First-principles data

We ran r²SCAN on Sr3Al3Ge2 (space group Cmcm, no. 63) and found that its g(EF) is 0.33 per eV per atom.